Calculated properties

crystal & symmetry & system & theory & result & measured \\
\hline
Ag2O3 & Fdd2 & NM calculation & DFT-HSE06 & computed minimum direct energy gap 2.12 eV; theoretical density 6.90 g/cm³ & Ag2O3 (Fdd2): density 7.084 g/cm³ \\
BaAg2Se2 & I4_1/amd & - & DFT-HSE06 & computed minimum direct energy gap 2.83 eV & - \\